Computed values

Sc2TiIn [P4/mmm]
functional: GGA-PBEsol
bulk modulus: 79 GPa

Co₃MoNb₄ [P4/mmm, tetragonal]
functional: PET-OMat-S (machine-learned potential)
bulk modulus: 172 GPa

YScNb2Ge2 [P4mm]
functional: r²SCAN
bulk modulus: 112 GPa

NiTa₈ [I4/mmm, tetragonal]
functional: r²SCAN
bulk modulus: 204 GPa

Al₄Ni₃Pt [Cmmm, orthorhombic]
functional: GGA-PBEsol
bulk modulus: 180 GPa

Y₃Se₄ [C2/m, monoclinic]
functional: r²SCAN+rVV10
bulk modulus: 52 GPa

AuAg₇Ge₂Sb [Cm, monoclinic]
functional: PET-OMAD-S (machine-learned potential)
bulk modulus: 97 GPa

ScYTe₂ [P3̄m1, trigonal]
functional: r²SCAN+rVV10
bulk modulus: 68 GPa

La₄As₂O₃S₆ [Iba2, orthorhombic]
functional: r²SCAN
bulk modulus: 46 GPa

In₃CuPd₄ [P4/mmm, tetragonal]
functional: PET-MAD-S 1.6 (machine-learned potential)
bulk modulus: 122 GPa

AlNbTa₂B₈ [P6/mmm, hexagonal]
functional: r²SCAN
bulk modulus: 261 GPa

MnTbSi₂ [Cmcm, orthorhombic]
functional: r²SCAN
bulk modulus: 122 GPa

cubic Sn₂K₂O₃
functional: r²SCAN
bulk modulus: 27 GPa

Mo₅O₁₄Cl₂ [P2₁, monoclinic]
functional: r²SCAN+rVV10
bulk modulus: 25 GPa

SnMnTeO₆ [P321, trigonal]
functional: r²SCAN+U
bulk modulus: 152 GPa

ZnCd₃BeTe₅ [R3m, rhombohedral]
functional: PET-OMat-S (machine-learned potential)
bulk modulus: 38 GPa